Computed values

Q: What does DFT (r2SCAN) give for GaAgLa$_{2}$S$_{5}$ (Cmc2$_{1}$)?
A: The calculated least direct gap is 1.59 eV.

Q: What does hybrid DFT (HSE06) give for Sc$_{3}$NaCs$_{2}$F$_{12}$ (R$\bar{3}$m)?
A: The calculated least direct gap is 8.69 eV and the calculated band gap with spin-orbit coupling is 8.65 eV.

Q: What does hybrid DFT (HSE06) give for Au$_{3}$Ag$_{5}$S$_{4}$ (P1)?
A: The calculated least direct gap is 1.91 eV, the calculated band gap with spin-orbit coupling is 1.83 eV and the calculated least direct gap with spin-orbit coupling is 1.86 eV.

Q: What does r2SCAN+rVV10 give for AgLaCa$_{2}$Se$_{4}$ (P2/m)?
A: The calculated least direct gap is 1.63 eV.

Q: What does DFT (r2SCAN) give for ZrSF$_{2}$ (Pmma)?
A: The calculated least direct gap is 1.54 eV.

Task: estimate the hybrid DFT (HSE06) result for Ca$_{4}$Li$_{2}$Si$_{4}$O$_{13}$ (P$\bar{1}$).
Answer: calculated least direct gap 6.10 eV

In the lab, RbSb (P212121) shows a band gap of 0.88 eV.
Task: estimate the G0W0 from HSE06 result for RbSb (P212121) (on the r2SCAN+rVV10 structure).
Answer: calculated least direct gap 1.56 eV

Task: estimate the hybrid DFT (HSE06) result for lithium vanadium fluorophosphate (P$\bar{1}$).
Answer: calculated least direct gap 3.21 eV

Task: estimate the hybrid DFT (HSE06) result for K2NpPuBr8 (P-1).
Answer: calculated least direct gap 2.68 eV

Q: What does hybrid DFT (HSE06) give for Cs$_{3}$Sb$_{2}$Br$_{3}$Cl$_{6}$ (P$\bar{3}$m1)?
A: The calculated least direct gap is 2.82 eV, the calculated band gap with spin-orbit coupling is 2.39 eV and the calculated least direct gap with spin-orbit coupling is 2.59 eV.

Task: estimate the r2SCAN+rVV10 result for copper hydroxide fluoride (P2$_{1}$/c).
Answer: calculated least direct gap 1.51 eV

Q: What does hybrid DFT (HSE06) give for Cs4Ag2VPS8 (F222)?
A: The calculated least direct gap is 2.47 eV and the density is 3.41 g/cm³.

Q: What does hybrid DFT (HSE06) give for OsLi$_{3}$H$_{7}$ (Cm)?
A: The calculated least direct gap is 4.48 eV, the calculated band gap with spin-orbit coupling is 4.29 eV and the calculated least direct gap with spin-orbit coupling is 4.29 eV.

Q: What does hybrid DFT (HSE06) give for Ra2ZnF6 (I4/mmm)?
A: The calculated least direct gap is 7.65 eV, the calculated band gap with spin-orbit coupling is 7.07 eV and the calculated least direct gap with spin-orbit coupling is 7.50 eV.

Task: estimate the r2SCAN+rVV10 result for Y2SbO5 (P-1).
Answer: calculated least direct gap 2.16 eV

Task: estimate the hybrid DFT (HSE06) result for In$_{2}$CuAsTe$_{2}$ (I$\bar{4}$m2).
Answer: calculated least direct gap 0.63 eV, calculated band gap with spin-orbit coupling 0.42 eV and calculated least direct gap with spin-orbit coupling 0.42 eV

Task: estimate the hybrid DFT (HSE06) result for V$_{2}$Ho$_{5}$O$_{12}$ (P$\bar{1}$) (remark: 4f levels left out).
Answer: calculated least direct gap 1.80 eV

Q: What does hybrid DFT (HSE06) give for BiYTe$_{3}$ (R3m)?
A: The calculated least direct gap is 1.41 eV and the calculated band gap with spin-orbit coupling is 0.13 eV.

Task: estimate the hybrid DFT (HSE06) result for CaPuP$_{2}$O$_{8}$ (C2/m).
Answer: calculated least direct gap 2.83 eV

Q: What does hybrid DFT (HSE06) give for RuVP (F$\bar{4}$3m)?
A: The calculated least direct gap is 2.00 eV.

Q: What does hybrid DFT (HSE06) give for Ta$_{2}$ZnN$_{4}$ (Fd$\bar{3}$m)?
A: The calculated least direct gap is 1.13 eV, the calculated band gap with spin-orbit coupling is 1.10 eV and the calculated least direct gap with spin-orbit coupling is 1.10 eV.

Q: What does hybrid DFT (HSE06) give for Li$_{4}$YbB$_{2}$O$_{6}$ (Pnnm)?
A: The calculated least direct gap is 1.91 eV, the calculated band gap with spin-orbit coupling is 1.31 eV and the calculated least direct gap with spin-orbit coupling is 1.31 eV.

Q: What does hybrid DFT (HSE06) give for C8H10N2O4 (P-1)?
A: The calculated least direct gap is 4.44 eV and the calculated band gap with spin-orbit coupling is 4.37 eV.

Q: What does DFT (r2SCAN) give for Mg$_{3}$Se$_{2}$S (Immm)?
A: The calculated least direct gap is 2.69 eV.